With r2SCAN+rVV10, we obtain for SrLa4Se5 (space group I4/mmm) a volume of the unit cell (Z = 2) of 568.4 Å³.
Calculations on SrZn2P2 (space group I4/mmm) with DFT-r2SCAN yield a conventional cell volume of 200.2 Å³ and a number of formula units Z of 2.
Calculations on GaBP2 (space group P3m1) with PET-OMAD-S (machine-learned potential) yield a unit-cell volume (4 atoms) of 62.05 Å³.
With DFT-PBEsol, we obtain for Al3Ru (space group P4_2/mnm) a cell volume V (Z = 4) of 274.7 Å³.
Calculations on V2Mg2CuO8 (space group P2_1/c) with r2SCAN+U yield a unit cell volume of 287.3 Å³ and a number of formula units Z of 2.
With r2SCAN+U, we obtain for MnO2 (space group P2/m) a cell volume of 183.6 Å³ and a number of formula units Z of 6.
Calculations on Nb4Ta4SiCN4 (space group C222) with MACE-MPA-0 (machine-learned potential) yield a unit cell volume of 363.9 Å³ and a number of formula units Z of 2.
With r2SCAN+SOC, we obtain for Mo3WN4 (space group P-3m1) a unit cell volume of 80.10 Å³ and a number of formula units Z of 1.
Calculations on In6BP4As3 (space group R3m) with DFT-r2SCAN yield a unit cell volume (hexagonal axes, Z = 3) of 1047 Å³.
Calculations on breithauptite (NiSb) with r2SCAN+rVV10 yield a conventional cell volume (Z = 2) of 67.68 Å³.
With DFT (LDA), we obtain for HgZnSe2 (space group P2_1/m) a volume of the conventional unit cell of 197.3 Å³ and a number of formula units Z of 2.
With DFT-PBEsol, we obtain for AlBiGaScO6 (space group R3) a conventional cell volume (hexagonal axes, 30 atoms) of 328.6 Å³.
Calculations on ordered Mg0.5Zn0.5GeO3 (space group R3) with SevenNet-0 (machine-learned potential) yield a unit cell volume (hexagonal axes) of 306.6 Å³ and a number of atoms in the cell of 30.
Calculations on AgTi (space group R-3m) with DFT-PBEsol yield a unit-cell volume (hexagonal axes) of 98.82 Å³ and a number of atoms in the cell of 6.
Calculations on NbYS4 (space group I4_1/a) with DFT-r2SCAN yield a unit cell volume of 550.6 Å³, a number of formula units Z of 4 and a volume per atom of 22.94 Å³.
Calculations on RuMo2Te4 (space group P-1) with r2SCAN+rVV10 yield a unit cell volume of 352.7 Å³ and a number of atoms in the cell of 14.
Calculations on YAlSn (space group P-6m2) with DFT-r2SCAN yield a unit-cell volume of 71.34 Å³ and a number of atoms in the cell of 3.
With DFT-PBEsol, we obtain for Lu6N3S2O (space group C2/m) a cell volume (24 atoms) of 354.6 Å³ and a volume per atom of 14.78 Å³.
Calculations on BeZn4S5 (space group I-4m2) with DFT-HSE06 yield a unit-cell volume of 375.4 Å³ and a number of formula units Z of 2.
Calculations on BeNaSb (space group P-6m2) with PET-OMAD-S (machine-learned potential) yield a cell volume V (3 atoms) of 69.07 Å³.
Calculations on AlZn2Ti (space group P4/mmm) with DFT-r2SCAN yield a volume of the conventional unit cell of 59.00 Å³, a number of formula units Z of 1 and a volume per atom of 14.75 Å³.
Calculations on Ni3Pt2Co3 (space group P-4m2) with SevenNet-l3i5 (machine-learned potential) yield a unit-cell volume of 96.86 Å³ and a number of atoms in the cell of 8.
With r2SCAN+rVV10, we obtain for CaAl4SnSi4O16 (space group P-3) a unit cell volume (26 atoms) of 340.3 Å³ and a volume per atom of 13.09 Å³.
Calculations on SrBaO2 (space group I41/amd) with SOGGA11 yield a cell volume of 319.4 Å³ and a number of formula units Z of 4.